Computed values

Formula & Symmetry & Theory & Remark & Result \\
\hline
hexagonal yttrium monoantimonide & P63/mmc & PBEsol & - & cell volume (Z = 2) 118.2 Å³ \\
monoclinic CoLaP3 & C2/m & PBEsol & - & cell volume 406.7 Å³; number of atoms in the cell 20; volume per atom 20.33 Å³ \\
trigonal MnMgTeO6 & P312 & mBEEF & not the ground state & cell volume (9 atoms) 97.38 Å³ \\
hexagonal Al4SiC4 & P63mc & SevenNet-l3i5 (machine-learned potential) & - & cell volume (18 atoms) 206.1 Å³ \\
tetragonal Pd6NiSb & P4/nmm & r2SCAN & - & cell volume 240.8 Å³; number of atoms in the cell 16 \\
orthorhombic GaH2Cl3 & Cmcm & r²SCAN+rVV10 & - & cell volume 487.2 Å³; number of atoms in the cell 24 \\
tetragonal PdLaSb2 & P4/nmm & r²SCAN+rVV10 & - & cell volume (8 atoms) 204.9 Å³ \\
trigonal Mn16Sr7GeF48 & P31m & HSE06 & - & cell volume (72 atoms) 1104 Å³; volume per atom 15.34 Å³ \\
rhombohedral Ru12YB6 & R-3m & r2SCAN & - & cell volume (hexagonal axes) 702.2 Å³; number of atoms in the cell 57 \\
monoclinic Al3Ga2InN6 & Cm & PBE & - & cell volume 284.0 Å³; number of formula units Z 2 \\
tetragonal SnTiBa2O6 & P4/mmm & SevenNet-l3i5 (machine-learned potential) & - & cell volume (Z = 1) 138.9 Å³ \\
orthorhombic Cr2B3 & Cmcm & PET-OMat-S (machine-learned potential) & - & cell volume 157.5 Å³; number of formula units Z 4 \\
cubic Al4YPr & F-43m & PBE & - & cell volume 501.8 Å³; number of atoms in the cell 24 \\
rhombohedral In3Sc4N7 & R3m & PET-MAD-S 1.6 (machine-learned potential) & - & cell volume (hexagonal axes) 495.9 Å³; number of formula units Z 3 \\
monoclinic FeMg2B6 & C2/m & PBE & - & cell volume (18 atoms) 159.7 Å³ \\
monoclinic BiAu3Cs6 & C2/m & PBE & - & cell volume (20 atoms) 1370 Å³ \\
trigonal ordered Ga0.625Al0.375As & P3m1 & PBEsol & - & cell volume 363.5 Å³; number of atoms in the cell 16; volume per atom 22.72 Å³ \\
tetragonal Al4P2BiAs & I-4 & PBEsol+D3(BJ) & - & cell volume 365.7 Å³; number of atoms in the cell 16; volume per atom 22.85 Å³ \\
HfTiPt2S8 & P2/m & r²SCAN+D3(BJ) & - & cell volume 237.8 Å³; number of atoms in the cell 12; volume per atom 19.82 Å³ \\
trigonal GaScYBr & P3m1 & r2SCAN & - & cell volume (4 atoms) 109.7 Å³ \\
cubic Cs3SO4F & P-43m & MS2 & - & cell volume (Z = 1) 209.8 Å³ \\
rhombohedral CuScO3 & R-3c & PBEsol & - & cell volume (hexagonal axes, Z = 6) 293.8 Å³ \\
tetragonal HgAg2SiSe4 & I-4 & HSE06+D3 & - & cell volume 396.6 Å³; number of atoms in the cell 16; volume per atom 24.79 Å³ \\
D022 niobium trialuminide & - & r2SCAN & - & cell volume (Z = 2) 125.8 Å³ \\